| Crystal | Symmetry | Case | measured | Functional | Result |
|---|---|---|---|---|---|
| Pd2AgSn | Fm-3m, no. 225 | - | - | DFT (r2SCAN) | mass density 10.92 g/cm³; ΔE vs. competing phases 18 meV per atom; cohesive energy of the solid 3.96 eV per atom; Fermi-level density of states 0.36 per eV per atom |
| ZrP | P63/mmc | - | ZrP (α, Fm-3m): density = 5.43 g/cm³ (X-ray) | DFT (r2SCAN) | mass density 5.29 g/cm³; cohesive energy of the solid 5.99 eV per atom; Fermi-level density of states 0.516 per eV per atom |
| C14 ScMn2 | P6_3/mmc, no. 194 | spin polarization neglected | - | DFT (r2SCAN) | mass density 6.29 g/cm³; cohesive energy of the solid 3.30 eV per atom; Fermi-level density of states 1.062 per eV per atom |
| Ca3Ga2Si3O12 | Ia-3d | - | - | DFT (r2SCAN) | mass density 4.14 g/cm³; ΔE vs. competing phases -17 meV per atom; cohesive energy of the solid 6.00 eV per atom |
| PdPS | Cmc2_1, no. 36 | - | PdPS (Pbcn): density = 5.13 g/cm³ (single crystal, directly measured) | DFT (r2SCAN) | mass density 4.92 g/cm³; ΔE vs. competing phases 28 meV per atom; cohesive energy of the solid 3.96 eV per atom |
| CsPaS3 | Pm-3m, no. 221 | - | - | r2SCAN+rVV10 | mass density 5.23 g/cm³; ΔE vs. competing phases -66 meV per atom; cohesive energy of the solid 5.22 eV per atom |
| CsNaMn2As2 | P4/nmm, no. 129 | - | - | DFT (r2SCAN) | mass density 4.59 g/cm³; ΔE vs. competing phases 8 meV per atom; cohesive energy of the solid 2.99 eV per atom |
| CsB(OH)4 | P4/n, no. 85 | spin polarization neglected | - | DFT (r2SCAN) | mass density 3.22 g/cm³; cohesive energy of the solid 4.39 eV per atom |
| BaI2·2H2O | C2/c, no. 15 | - | density = 4.205 g/cm³ | DFT (r2SCAN) | mass density 4.18 g/cm³; ΔE vs. competing phases -6 meV per atom; cohesive energy of the solid 3.60 eV per atom |
| ScBeGe | P6_3/mmc, no. 194 | - | - | DFT (r2SCAN) | mass density 4.50 g/cm³; cohesive energy of the solid 4.55 eV per atom; Fermi-level density of states 0.41 per eV per atom |
| CsSiBS4 | I-4, no. 82 | - | - | DFT (r2SCAN) | mass density 2.68 g/cm³; ΔE vs. competing phases -4 meV per atom; cohesive energy of the solid 4.30 eV per atom |
| Zr3Mn2 | I4/mmm, no. 139 | - | - | DFT (r2SCAN) | mass density 6.44 g/cm³; ΔE vs. competing phases 96 meV per atom; cohesive energy of the solid 4.71 eV per atom; Fermi-level density of states 0.84 per eV per atom |
| Tl2CrBr4 | Cmce | - | - | r2SCAN+rVV10 | mass density 5.91 g/cm³; ΔE vs. competing phases 21 meV per atom; cohesive energy of the solid 3.01 eV per atom |
| Al2CO | Pmc2_1, no. 26 | - | Al2CO (wurtzite type, P63mc): density = 3.09 g/cm³ (X-ray density, x-ray diffraction) | DFT (r2SCAN) | mass density 3.07 g/cm³; cohesive energy of the solid 5.84 eV per atom |
| NiCoF6 | P2_1/c, no. 14 | - | - | r2SCAN+U | mass density 4.27 g/cm³; ΔE vs. competing phases 35 meV per atom |
| VO2(M1) | P2_1/c, no. 14 | - | density = 4.68 g/cm³ | r2SCAN+U | mass density 4.64 g/cm³ |